Computed values

With DFT-r2SCAN, we obtain for a self-trapped hole in Hf3SnO8 in P2 an E_ST of 0.74 eV, an energy level above the valence band maximum of 1.98 eV, a lattice deformation energy of 1.24 eV and a hopping barrier of 0.39 eV.
Calculations on a small electron polaron in triclinic samarium borate with DFT-r2SCAN yield an E_ST of 0.92 eV, a trap level below the conduction band edge of 3.25 eV and a lattice deformation energy of 2.33 eV.
Calculations on a small electron polaron in AgF6MgY in No. 102 with DFT-r2SCAN yield an E_ST of 0.57 eV, a trap level below the conduction band edge of 2.33 eV, a lattice deformation energy of 1.76 eV and a hopping barrier of 0.47 eV.
With DFT-r2SCAN, we obtain for a self-trapped electron in InAsF6 in R-3 an E_ST of 1.89 eV, a trap level below the conduction band edge of 3.83 eV, a lattice deformation energy of 1.94 eV and a hopping barrier of 0.72 eV.
Calculations on a hole trapped by its own lattice distortion in Be2O10P3Rb in No. 15 with DFT-r2SCAN yield an E_ST of 0.96 eV, an energy level above the valence band maximum of 2.38 eV, a lattice deformation energy of 1.42 eV and a hopping barrier of 0.23 eV.
With DFT-r2SCAN, we obtain for a self-trapped electron in TbSF in P4/nmm (remark: no self-trapped carrier was found) an E_ST of 0.00 eV.
Calculations on a hole trapped by its own lattice distortion in 3R-molybdenum ditelluride with r2SCAN+rVV10 (remark: no self-trapped carrier was found) yield an E_ST of 0.00 eV.
With DFT-r2SCAN, we obtain for a small electron polaron in GeO6Ta2 in No. 9 an E_ST of 0.18 eV, a trap level below the conduction band edge of 0.93 eV and a lattice deformation energy of 0.75 eV.
Calculations on a hole trapped by its own lattice distortion in Na2O7P2Pd in No. 15 with DFT-r2SCAN yield an E_ST of 0.60 eV, an energy level above the valence band maximum of 1.44 eV, a lattice deformation energy of 0.84 eV and a hopping barrier of 0.18 eV.
Calculations on a hole trapped by its own lattice distortion in CdMg2Te3 in No. 9 with r2SCAN+rVV10 (remark: no self-trapped carrier was found) yield an E_ST of 0.00 eV.
Calculations on a small electron polaron in clinopyroxene CaGe2MgO6 with DFT-r2SCAN (remark: no self-trapped carrier was found) yield an E_ST of 0.00 eV.
With DFT-r2SCAN, we obtain for a small electron polaron in AgLa3Se7Si in No. 173 (remark: no self-trapped carrier was found) an E_ST of 0.00 eV.